Calculated properties

Formula  Space group  Method  Remark  Result
Hf2 S2 Se6 Sn1 Zr1  C2, monoclinic  r²SCAN+rVV10  -  cell volume V 601.6 Å³; number of atoms in the cell 24; volume per atom 25.07 Å³
Cs2SrZn2Se2S2  C2/m  DFT (PBEsol)  -  cell volume V 514.0 Å³; number of formula units Z 2
Fe1 Ir1 Li2 O4  R-3m, rhombohedral  DFT (PBE)  doubtful: the run may have ended in a false, metastable or unconverged electronic or spin state  cell volume V (hexagonal axes) 225.5 Å³; number of formula units Z 3; volume per atom 9.396 Å³
Ba2 Ir1 O6  Fm-3m, cubic  DFT (r2SCAN)  -  cell volume V 546.5 Å³; number of atoms in the cell 36
K2 Nb1 O6 Ru1  Fm-3m, cubic  SevenNet-0 (machine-learned potential)  -  cell volume V (Z = 4) 510.7 Å³; volume per atom 12.77 Å³
ilmenite-type ZnSnO3  R-3  DFT (PBEsol)  -  cell volume V (hexagonal axes) 343.6 Å³; number of formula units Z 6
Ta3WMo2  P4/mmm  HISS+SOC  -  cell volume V (Z = 1) 99.32 Å³
K1 Nb1 S2  P6<sub>3</sub>/mmc, hexagonal  HSE06+D3  -  cell volume V (8 atoms) 150.8 Å³